First-principles data

LiYbNb2O6F (space group I-4m2, No. 119) by r²SCAN → energy above hull 90 meV/atom, cohesive energy 6.19 eV/atom, states at Fermi level 0.51 per eV per atom, unenhanced Sommerfeld coefficient 13.1 mJ/(mol K²), density 5.51 g/cm³, formation energy with spin-orbit coupling -3.062 eV/atom
Ca2FeSn2 (space group C2/m, No. 12) by r²SCAN → energy above hull 149 meV/atom, cohesive energy 3.52 eV/atom, states at Fermi level 0.23 per eV per atom, unenhanced Sommerfeld coefficient 2.70 mJ/(mol K²), density 4.78 g/cm³, formation energy with spin-orbit coupling -0.452 eV/atom
Cs3Cu20Te13 (space group Fm-3, No. 202) by r²SCAN → energy above hull 13 meV/atom, cohesive energy 3.29 eV/atom, states at Fermi level 0.23 per eV per atom, unenhanced Sommerfeld coefficient 19.8 mJ/(mol K²), density 6.78 g/cm³, formation energy with spin-orbit coupling -0.248 eV/atom
Sc2InYN4 (space group P2/m) by GGA-PBEsol → lowest optical phonon at the zone centre (negative if imaginary) 113.4 cm⁻¹, mean linear thermal expansion coefficient at 300 K 8.884 10⁻⁶/K, mean Grüneisen parameter at 300 K 1.874, heat capacity at constant pressure at 300 K 163.04 J/(mol K), entropy at 298.15 K 155.20 J/(mol K)
La4Se3S (space group Pm-3m) by r²SCAN+rVV10 → energy above hull 16 meV/atom, cohesive energy 5.82 eV/atom, states at Fermi level 0.61 per eV per atom, unenhanced Sommerfeld coefficient 11.44 mJ/(mol K²), density 6.24 g/cm³
amorphous GeSbSe (atomic ratio Ge:Sb:Se = 38:25:37) by r²SCAN+rVV10 (remark: a learned potential made the glass) → vibrational entropy at 300 K 4.98 k_B per atom, zero-point energy 25.0 meV/atom
CrMnAl2, slab cut parallel to the (110) plane, around 10 angstroms thick, outermost aluminum swapped out for indium by PBEsol+DMFT → electronic heat capacity coefficient γ 10.704 mJ/(mol K²)
Mg2Pd4Al3 (space group C2/m) by r²SCAN → energy above hull 59 meV/atom, cohesive energy 4.15 eV/atom, states at Fermi level 0.32 per eV per atom, unenhanced Sommerfeld coefficient 6.93 mJ/(mol K²), density 6.60 g/cm³
Ca5Pt2Sn (space group I4/mcm, No. 140) by r²SCAN → energy above hull 0.0 meV/atom, cohesive energy 4.00 eV/atom, states at Fermi level 0.51 per eV per atom, unenhanced Sommerfeld coefficient 9.60 mJ/(mol K²), density 5.33 g/cm³, formation energy with spin-orbit coupling -0.846 eV/atom
YRu2Sb2 (space group I4/mmm, No. 139) by PBEsol+DMFT → electronic heat capacity coefficient γ 6.945 mJ/(mol K²)
Mn3CrS6 (space group R-3, No. 148) by r²SCAN → vibrational entropy (50 K) 20 J/(mol K), vibrational entropy (100 K) 79 J/(mol K), vibrational entropy (200 K) 198 J/(mol K), vibrational entropy (298 K) 285 J/(mol K), vibrational entropy (600 K) 451 J/(mol K), vibrational entropy (1000 K) 577 J/(mol K)
MgIn2S4 (space group I-42m, No. 121) by r²SCAN+rVV10 → vibrational entropy (50 K) 28.7 J/(mol K), vibrational entropy (100 K) 74.9 J/(mol K), vibrational entropy (200 K) 155.4 J/(mol K), vibrational entropy (298 K) 214.9 J/(mol K), vibrational entropy (600 K) 329.7 J/(mol K), vibrational entropy (1000 K) 417.2 J/(mol K)